formula  space group  case  functional  remark  result
MnIr3  I4/mmm  -  r2SCAN meta-GGA  -  log moment slope with log volume 1.07; hydrostatic bulk modulus 287 GPa
Y4BiSbSe2  P2/m  -  r2SCAN+rVV10  -  states at Fermi level with spin-orbit coupling 0.39 per eV per atom
AlAsP (P fraction 0.4375)/In0.375Al0.625As0.5P0.5 heterojunction, pseudomorphic on AlAs0.5625P0.4375(001)  -  -  HSE06 + SOC  -  electron barrier from the first layer into the second 0.147 eV; hole barrier from the first layer into the second -0.304 eV; calculated first layer's gap 2.038 eV; calculated second layer's gap 1.881 eV
NaAc2WO6  R-3  -  r2SCAN+U  -  nearest neighbours (W–O) 1.98 Å; nearest neighbours (Na–O) 2.28 Å; nearest neighbours (Ac–O) 2.48 Å
Ti2P  P-62m  (0001) surface  r2SCAN meta-GGA  -  surface energy 2.2 J/m²
Na2CuCl3  I4/mmm  -  TASK  doubtful  hole mass (harmonic mean over directions) 3.017 m_e
Cs3UF6  C2/m  -  HSE06 hybrid DFT  -  calculated least direct gap 1.28 eV
Fe2As3S  Pm  -  r2SCAN meta-GGA  -  mean Bader basin volume (Fe) 10.3 Å³; mean Bader basin volume (As) 17.4 Å³; mean Bader basin volume (S) 17.0 Å³
Hf4ZnGaC2  P-6m2  -  r2SCAN meta-GGA  -  resistivity times mean free path along worst axis 60.3 ×10⁻¹⁶ Ω m²
La4P2TeS  P2/m  -  r2SCAN+rVV10  -  states at the Fermi level per eV per atom of its element (La 5d) 0.62; states at the Fermi level per eV per atom of its element (La 4f) 0.094; states at the Fermi level per eV per atom of its element (P 3p) 0.064; states at the Fermi level per eV per atom of its element (Te 5s) 0.002; states at the Fermi level per eV per atom of its element (Te 5p) 0.076; states at the Fermi level per eV per atom of its element (S 3p) 0.058
SrMgSi  Pnma  p-type conduction  HSE06 + SOC  -  highest power factor over relaxation time (300 K) 7.7 ×10¹⁰ W/(m K² s); highest power factor over relaxation time (600 K) 23 ×10¹⁰ W/(m K² s); highest power factor over relaxation time (900 K) 38 ×10¹⁰ W/(m K² s)
Sc2Fe2C3  C2/m  -  r2SCAN meta-GGA  -  field gradient Vzz (Sc) -3.63 ×10²¹ V/m²; field gradient's asymmetry (Sc) 0.99; quadrupole coupling size (Sc) 19.3 MHz; highest NQR line (Sc) 3.69 MHz; field gradient Vzz (Fe) 3.76 ×10²¹ V/m²; field gradient's asymmetry (Fe) 0.77
La2PTe  R3m  -  r2SCAN+rVV10  -  states at Fermi level with spin-orbit coupling 0.69 per eV per atom
CaY2Au6  P6/mmm  -  r2SCAN meta-GGA  -  interband ε2 (0.5 eV) 72; interband ε2 (0.75 eV) 37; interband ε2 (1 eV) 22; interband ε2 (1.25 eV) 17; interband ε2 (1.5 eV) 15; interband ε2 (2 eV) 8.4
YRhPtSi2  P4/nmm  -  r2SCAN meta-GGA  -  states at the Fermi level per eV per atom of its element (Y 4d) 0.49; states at the Fermi level per eV per atom of its element (Rh 4d) 0.29; states at the Fermi level per eV per atom of its element (Pt 5d) 0.13; states at the Fermi level per eV per atom of its element (Si 3p) 0.21
Ra2CdB6O12  R-3  -  r2SCAN meta-GGA  -  distance to the next valence band 0.05 eV
Au5Sn7  C2/m  -  r2SCAN meta-GGA  -  permittivity at 633 nm (ε1) -29; permittivity at 633 nm (ε2) 24
Tl2AgMnBr6  R-3  -  r2SCAN+U+rVV10  -  magnetic moment 0.4 μB per atom
ZrMnRh2  P4/mmm  (001) surface, ZrMn-terminated, with 2 Rh beneath  r2SCAN meta-GGA  -  work function 3.7 eV
AgCr2S4  Fd-3m  -  r2SCAN meta-GGA  metallic, and in good metals electrons carry most of the heat  bulk over shear modulus 3.86; longitudinal sound speed 5.19 km/s; transverse sound speed 2.28 km/s; mean sound speed 2.57 km/s; Debye temperature 289 K; minimum lattice thermal conductivity 0.77 W/(m K)
ScAg2Sn  P4/mmm  -  r2SCAN meta-GGA  -  states at Fermi level with spin-orbit coupling 0.48 per eV per atom
RbCl2F  P4/mmm  -  TASK  -  calculated smallest direct gap 3.220 eV
LiBa2GaS4  P2_1/m  calculated at 300 K  r2SCAN+rVV10  -  frequency below which heat is carried (50%) 42 cm-1; frequency below which heat is carried (90%) 214 cm-1
Hg2GeSiAs4  I-4  -  optB88-vdW  -  lowest optical phonon at the zone centre (negative if imaginary) 27.76 cm⁻¹